{"formula": "orthorhombic B2 V1 W1", "sg": "Pmm2", "xc": "PET-OMAD-S (machine-learned potential)", "remark": "doubtful: it relaxed to a cell whose proportions differ from the given one's by over 8%", "unit cell volume (Z = 1) [Å³]": 43.05}
{"formula": "β-CdTeO3", "sg": "Pnma", "xc": "r²SCANh", "cell volume (Z = 16) [Å³]": 1203}